With r²SCAN, we obtain for Ca₂Zn₁₂Ga₅ intermetallic (space group #166) an energy above hull of 85 meV/atom, a cohesive energy of 2.06 eV/atom, a states at Fermi level of 0.20 per eV per atom, an unenhanced Sommerfeld coefficient of 8.9 mJ/(mol K²) and a density of 6.42 g/cm³.
Calculations on Ta2MoGa (space group P4/mmm) with r²SCAN yield an energy above hull of 92 meV/atom, a cohesive energy of 6.30 eV/atom, a states at Fermi level of 0.62 per eV per atom, an unenhanced Sommerfeld coefficient of 5.84 mJ/(mol K²), a density of 13.25 g/cm³ and a formation energy with spin-orbit coupling of -0.213 eV/atom.
Calculations on Nb2PtSe6 (space group C2/m) with r2SCAN+rVV10 yield an energy above hull of 78 meV/atom, a cohesive energy of 4.73 eV/atom, a states at Fermi level of 0.34 per eV per atom, an unenhanced Sommerfeld coefficient of 7.29 mJ/(mol K²), a density of 7.09 g/cm³ and a formation energy with spin-orbit coupling of -0.740 eV/atom.
With r2SCAN+U, we obtain for lead manganese osmium oxide (PbMn₂OsO₈) (space group #65) an energy above hull of 87 meV/atom, a states at Fermi level of 0.17 per eV per atom, an unenhanced Sommerfeld coefficient of 4.7 mJ/(mol K²), a density of 7.88 g/cm³ and a formation energy with spin-orbit coupling of -1.469 eV/atom.
Calculations on MoNi5Cu2 (space group I4/mmm) with r²SCAN yield an energy above hull of 36 meV/atom, a cohesive energy of 4.58 eV/atom, a states at Fermi level of 0.95 per eV per atom, an unenhanced Sommerfeld coefficient of 17.84 mJ/(mol K²) and a density of 9.52 g/cm³.
With r²SCAN, we obtain for Ni4RuAl5 (space group P4/mmm) an energy above hull of 27 meV/atom, a cohesive energy of 4.98 eV/atom, a states at Fermi level of 0.45 per eV per atom, an unenhanced Sommerfeld coefficient of 10.6 mJ/(mol K²) and a density of 6.46 g/cm³.
Calculations on PdCu5Zn4 (space group C2/m) with r²SCAN yield an energy above hull of 26 meV/atom, a cohesive energy of 3.11 eV/atom, a states at Fermi level of 0.29 per eV per atom, an unenhanced Sommerfeld coefficient of 6.8 mJ/(mol K²) and a density of 9.03 g/cm³.
With r²SCAN, we obtain for Y₃Mg₃Pd₂Al intermetallic (space group #189) an energy above hull of 59 meV/atom, a cohesive energy of 3.77 eV/atom, a states at Fermi level of 0.79 per eV per atom, an unenhanced Sommerfeld coefficient of 16.74 mJ/(mol K²) and a density of 4.78 g/cm³.